Calculated properties

Hf3Zr3NiSb2 (P-62m) was studied in r²SCAN, where its density of states within about 0.2 eV of the Fermi level equals 0.617 states/eV per atom.
NiTi (P2_1/m) (+2.4% shear strain between [100] and [010]) was studied in r²SCAN, where its density of states within about 0.2 eV of the Fermi level equals 0.507 states/eV per atom, its mean Fermi velocity equals 2.661 10⁵ m/s, its energy relative to the unstrained cell equals 2.277 meV/atom and its shear stress equals 2.229 GPa.
HfPd8 (I4/mmm) was studied in HSE06, where its density of states within about 0.2 eV of the Fermi level equals 0.573 states/eV per atom.
MgTa4InC2 (P-6m2) (on the lattice of MgZr4InC2) was studied in v2-sregTM, where its density of states within about 0.2 eV of the Fermi level equals 0.464 states/eV per atom.
Within BEEF-vdW, Sc4FePt (P4/mmm) is found to have a density of states within about 0.2 eV of the Fermi level of 1.019 states/eV per atom.
Within HISS, YPt2Zn (P4/mmm) is found to have a density of states within about 0.2 eV of the Fermi level of 0.348 states/eV per atom and a mean Fermi velocity of 7.659 10⁵ m/s.
Within r²SCAN+rVV10, CrMoCN (11-20) (P3m1) (5.6 Å film) is found to have a density of states within about 0.2 eV of the Fermi level of 0.632 states/eV per atom.
The (101) surface of VPt (P4/mmm) (15.4 Å film) was studied in PBEsol, where its density of states within about 0.2 eV of the Fermi level equals 0.916 states/eV per atom.